DFT results

When CaPd₂F₆ (space group C2/c) is calculated with r2SCAN with spin–orbit coupling (remark: The undoped crystal's own electrons and holes change the coefficient by 10 μV/K or more up to 10¹⁹ per cm³ at 900 K, and the second set's often at heavier doping and lower temperature too. Those values hang on the gap, and on giving electrons and holes the same relaxation time. r2SCAN usually makes a gap too narrow. HSE06 gives these bands a gap of 2.71 eV), the relaxation-time-normalized electrical conductivity of the undoped crystal at 600 K is 0.0012 ×10¹⁸ per Ω m s and the relaxation-time-normalized electrical conductivity of the undoped crystal at 900 K is 0.040 ×10¹⁸ per Ω m s.

When Pd9In2Sb (space group P4/mmm) is calculated with r2SCAN, the calculated Eg (with SOC) is 0.00 eV.

When CaMg14Hf (space group P-6m2) is calculated with r2SCAN, the electron occupation of the 5d subshell per hafnium atom is 4.0 and the occupied Hf 5d band center relative to the Fermi level is -1.15 eV.

When Hf3Fe2Cu (space group P4/mmm) is calculated with r2SCAN, the minimum Hf–Fe interatomic distance is 2.69 Å and the minimum Hf–Cu interatomic distance is 2.81 Å.